Calculated properties

With DFT-PBEsol, we obtain for Cd3 Pd2 (P3̄m1) a N(E) within ~0.2 eV of EF of 0.380 states/eV per atom, a Hill shear modulus of 24.21 GPa, an E_VRH of 67.29 GPa, an elastic constant C11 of 137.3 GPa, an elastic constant C12 of 91.14 GPa and an elastic constant C13 of 67.04 GPa.

Calculations on ZnPuF6·3H2O (C2/c) with DFT-r2SCAN yield a 300 K effective density of valence-band states NV of 9.1e+20 per cm³, a spacing between the uppermost valence band and the next one of like spin of 0.00 eV and an energy distance to the opposite-spin VBM of 0.84 eV.

Calculations on Sc4Bi2AsTe (P2/m) with r²SCAN+rVV10 yield a principal EFG component Vzz at the As site of -0.85 ×10²¹ V/m², an As-site field-gradient asymmetry parameter of 0.16, an unsigned quadrupole coupling constant (QCC) of As of 6.41 MHz, a highest nuclear quadrupole resonance frequency of arsenic of 3.22 MHz, a principal EFG component Vzz at the Te site of -2.96 ×10²¹ V/m² and a Te-site field-gradient asymmetry parameter of 0.26.

Calculations on Se_In in B1 Cu2 In1 Se4 (I4̄) with r²SCAN with HSE06 band edges yield a FWHM at room temperature of the luminescence from hole capture by a centre of charge -1 of 0.30 eV.

With MACE-MPA-0 (machine-learned potential), we obtain for Al1 Fe2 (P3̄m1) a Hill shear modulus of 75.66 GPa, an E_VRH of 198.8 GPa, an elastic constant C11 of 301.4 GPa, an elastic constant C12 of 135.6 GPa, an elastic constant C13 of 100.1 GPa and an elastic constant C33 of 328.7 GPa.

With DFT-PBEsol, we obtain for F1 Rb3 Te1 (Pm3̄m) ((001) biaxial strain, ε∥ = +3%, ε⊥ = 0) a lowest zone-center optical phonon frequency (negative if imaginary) of 40.46 cm-1.

Calculations on Mg1 Pd4 V1 (P4/mmm) with DFT-r2SCAN yield an elastic stiffness C11 of 245 GPa, an elastic stiffness C12 of 68.4 GPa, an elastic stiffness C13 of 127 GPa, an elastic stiffness C33 of 189 GPa, an elastic stiffness C44 of 82.7 GPa and an elastic stiffness C66 of 30.9 GPa.

With DFT-r2SCAN, we obtain for Ni2 Sn1 Y1 (Pmma) an ωp of 3.89 eV, a vF,rms of 4.17 ×10⁵ m/s, an interconnect figure of merit ρλ of 14.6 ×10⁻¹⁶ Ω m², an ωp,min of 3.25 eV, a maximum plasma frequency of 4.46 eV and a ρλ product along the best axis of 10.9 ×10⁻¹⁶ Ω m².

With r²SCAN+rVV10, we obtain for cadmium silicon diphosphide chalcopyrite a total magnetic moment per atom of 0.0 μB/atom.

When KTaO3 (Pm-3m) is measured, the band gap is 3.5 eV (n-type). With DFT-HSE06, we obtain for cubic potassium tantalum oxide a calculated energy gap of 3.6 eV.

Calculations on Ba1 Cl6 Cr1 Tl1 (P3̄1c) with r²SCAN+U+rVV10 yield a principal EFG component Vzz at the Cr site of -0.097 ×10²¹ V/m², a Cr-site field-gradient asymmetry parameter of 0.00, an unsigned quadrupole coupling constant (QCC) of Cr of 0.352 MHz, a highest nuclear quadrupole resonance frequency of chromium of 0.176 MHz, a principal EFG component Vzz at the Cl site of 11.5 ×10²¹ V/m² and a Cl-site field-gradient asymmetry parameter of 0.34.

With r²SCAN+rVV10 with HSE06 band edges, we obtain for Te_Cd in ordered Cd₀.₅Zn₀.₅Te (R3m) a number of unpaired spins in charge state +2 of 0.00, a number of unpaired spins in charge state +1 of 1, a number of unpaired spins in charge state 0 of 0.00, a number of unpaired spins in charge state -1 of 1 and a number of unpaired spins in charge state -2 of 0.00.

Calculations on a-Al₂O₃-SiO₂-B₂O₃ (40 mol% SiO₂ and 11.2 mol% B₂O₃, balance Al₂O₃) with r²SCAN+rVV10 (remark: a learned potential made the glass; this method failed its lab check; its conductivities tend to be low) yield an Allen–Feldman thermal conductivity κAF at room temperature of 1.07 W m-1 K-1 and a thermal diffusivity D at room temperature of 0.503 mm²/s.

With r²SCAN+D3(BJ), we obtain for Se8 Sn3 Ta1 (P3̄m1) a cell volume per atom of 25 Å³ per atom.

Calculations on indium pyrosilicate (C2/m) ((010) biaxial strain, ε∥ = -4.5%, ε⊥ = 0) with DFT-r2SCAN (remark: doubtful) yield an orientationally averaged effective hole mass (harmonic average) of 2.186 m_0.

Calculations on Fe2Pd8Pt (Immm) with DFT-r2SCAN yield a Fe 3d PDOS at EF (states/eV/Fe atom) of 0.47, a Pd 4d PDOS at EF (states/eV/Pd atom) of 0.38 and a Pt 5d PDOS at EF (states/eV/Pt atom) of 0.82.

Calculations on Au1 Ni1 S2 (C2/c) with DFT-r2SCAN yield a N(E) within ~0.2 eV of EF of 0.469 states/eV per atom.

Calculations on Al1 H1 O5 Se1 (C2/c) with MACE-MPA-0 (machine-learned potential) (remark: without LO-TO splitting) yield a top zone-centre optical mode of 3593 cm-1.

Calculations on Al4 Co1 Si2 Y2 (I4/mmm) with DFT-r2SCAN (remark: metallic, and in good metals electrons carry most of the heat) yield a Pugh's ductility index (B/G) of 1.34, a speed of sound (longitudinal) of 7.02 km/s, a sound velocity vT (shear mode) of 4.30 km/s, a Debye velocity of 4.75 km/s, a Debye temperature (ΘD) of 540 K and a minimal lattice thermal conductivity (k_min) of 1.3 W m-1 K-1.

Calculations on As1 Ga2 In2 Sb3 (P3m1) ((0001) biaxial strain, ε∥ = +3%, ε⊥ = 0) with r²SCAN+rVV10 yield a N(E) within ~0.2 eV of EF of 0.068 states/eV per atom.

Calculations on electrons in InSbS4 (P2/m) with r²SCAN + SOC (remark: The undoped crystal's own electrons and holes change the coefficient by 10 μV/K or more up to 10¹⁸ per cm³ at 600 K and up to 10¹⁹ at 900 K, and the second set's often at heavier doping and lower temperature too. Those values hang on the gap, and on giving electrons and holes the same relaxation time. r2SCAN usually makes a gap too narrow. HSE06 gives these bands a gap of 1.13 eV) yield a 600 K Seebeck coefficient when doped to 1e+18 carriers per cubic centimeter of -476 μV K⁻¹, a 600 K Seebeck coefficient when doped to 1e+19 carriers per cubic centimeter of -370 μV K⁻¹, a 600 K Seebeck coefficient when doped to 1e+20 carriers per cubic centimeter of -182 μV K⁻¹ and a 600 K Seebeck coefficient when doped to 1e+21 carriers per cubic centimeter of -65 μV K⁻¹.

Calculations on Cu1 Mn2 S2 Se2 (F4̄3m) with DFT-r2SCAN yield an elastic shear modulus of 29.0 GPa, an elastic modulus (E) of 77.3 GPa, a negative ratio of transverse to axial strain of 0.34, a density of 4.98 g/cm³, a bulk modulus of 78.2 GPa and a universal anisotropic index of 0.59.

With r²SCAN+rVV10, we obtain for PtSe2O5 (C2/c) a m*h,∥c of 0.34 m_0 and an effective hole mass parallel to b of 22 m_0.

With r²SCAN+rVV10, we obtain for a tetragonal TlInSe₂ (211)/monoclinic Ga₂O₃ (100) stack an interface separation energy of 0.470 J/m^2, a minimum distance across the interface d_min of 2.28 Å and an interface dipole of 0.262 eV.